Task: estimate the r2SCAN result for Y2AsSe (I4_1/amd).
Answer: resistivity times mean free path along worst axis 22.0 ×10⁻¹⁶ Ω m²

Q: What does SevenNet-0 (machine-learned potential) give for URh2Ge2 (uranium rhodium germanide) (I4/mmm)?
A: The volume is 17.5 Å³/atom.

Task: estimate the r2SCAN+U+rVV10 result for Rb2TiCl4 (rubidium titanium chloride) (I4/mmm).
Answer: nearest neighbours (Ti–Cl) 2.52 Å and nearest neighbours (Rb–Cl) 3.22 Å

Q: What does r2SCAN+rVV10 give for amorphous Ge0.05Sb0.27Se0.68 (remark: a learned potential made the glass)?
A: The harmonic heat capacity (500 K) is 0.272 J/(g K) and the harmonic heat capacity (600 K) is 0.274 J/(g K).

Task: estimate the r2SCAN result for intermetallic EuCd11 (I4_1/amd).
Answer: mean Bader charge (Eu) 1.31 e and mean Bader charge (Cd) -0.12 e

Task: estimate the r2SCAN+rVV10 result for Pt3Te8 (R-3).
Answer: calculated band gap with spin-orbit coupling 0.00 eV

Q: What does r2SCAN+rVV10 give for AlGeSe (R-3m)?
A: The distance to the next valence band is 0.00 eV.

Q: What does r2SCAN+rVV10 give for Tl2HgPaBr6 (P1)?
A: The other spins edge below the valence band top is 1.55 eV and the other spins edge above the conduction band bottom is 0.41 eV.

Task: estimate the HSE06 result for a Cu_Ge center in amorphous Ge–O (33.3 at.% Ge and 66.7 at.% O) (site-to-site average) (remark: this method missed its lab check; a learned potential made the glass).
Answer: vertical level above valence band (charge -2 to -1) 2.34 eV and vertical level below conduction band (charge -2 to -1) 2.90 eV

Q: What does r2SCAN give for intermetallic LaIn2 (Imma)?
A: The mean Bader basin volume (La) is 26.3 Å³ and the mean Bader basin volume (In) is 29.5 Å³.

Task: estimate the HSE06+BSE result for YNbO4 (P2/c) (at 7.5 GPa).
Answer: binding energy of the lowest direct exciton 1.051 eV and refractive index at 589 nm with excitons 2.253

Task: estimate the r2SCAN+U result for Zn2MnTaO6 (P1) (remark: without LO-TO splitting).
Answer: highest zone-center phonon 784 cm-1

Task: estimate the r2SCAN result for Mn2C (manganese carbide) (Pnnm).
Answer: mean on site force constant (Mn) 213 N/m and mean on site force constant (C) 230 N/m

Task: estimate the r2SCAN result for intermetallic Au2In3 (P6_3/mmc).
Answer: colour CIELAB (L*) 91, colour CIELAB (a*) -2, colour CIELAB (b*) 1 and colour CIELAB (C*) 2

Task: estimate the r2SCAN result for NaLi3Pa2Se6 (C2/m).
Answer: magnetic moment 0.00 μB/atom

Task: estimate the r2SCAN result for Zr3AlC (zirconium aluminum carbide) (Cmcm).
Answer: rms displacement at 298 K (C, a) 0.066 Å, rms displacement at 298 K (C, b) 0.073 Å and rms displacement at 298 K (C, c) 0.068 Å

Q: What does r2SCAN give for a Ti_Al center (site 9 of 9) in ordered In0.1Al0.9Sb (P1) (1 out of 18)?
A: The substitution energy is 0.90 eV.

Q: What does PET-MAD-S 1.6 (machine-learned potential) give for SrCaMg4In2Sn2 (Amm2)?
A: The volume is 27.4 Å³/atom.

Task: estimate the r2SCAN+rVV10 result for PdTe2O5 (C2/c) (for T = 300 K).
Answer: frequency below which heat is carried in 100 nm grains (50%) 56 cm-1 and frequency below which heat is carried in 100 nm grains (90%) 232 cm-1

Task: estimate the PBEsol result for BaCu4As2 (Cmmm) (on the lattice of BaCu4P2).
Answer: lowest optical phonon at the zone centre (negative if imaginary) 56.55 cm⁻¹

Q: What does HSE06 give for Ca on Al's site next to Ga on Al's site in wurtzite AlN (P63mc)?
A: The binding energy (positive if they attract) (Ca_Al(+1) + Ga_Al(0) → Ca_Al–Ga_Al(+1)) is 0.02 eV, the binding energy (positive if they attract) (Ca_Al(0) + Ga_Al(0) → Ca_Al–Ga_Al(0)) is 0.01 eV and the binding energy (positive if they attract) (Ca_Al(-1) + Ga_Al(0) → Ca_Al–Ga_Al(-1)) is -0.04 eV.

Task: estimate the r2SCAN+U+rVV10 shifted to the HSE06 gap result for Hg3CrO2F6 (C2/m).
Answer: refractive index at long wavelengths 1.86, electronic permittivity 3.47, refractive index at 589 nm 1.93, birefringence at long wavelengths 0.206, birefringence at 589 nm 0.247 and onset of direct absorption at 1 per μm 2.56 eV

Q: What does r2SCAN+rVV10 give for Cs2GeS3 (C2/m)?
A: The hole mass (along b) is 2.5 m_e, the hole mass (at 19° from a) is 4.2 m_e and the hole mass (at 19° from the normal to the ab plane) is 5.2 m_e.

Q: What does r2SCAN give for intermetallic Sr3Zn2 (Immm)?
A: The formation energy is -0.11 eV/atom.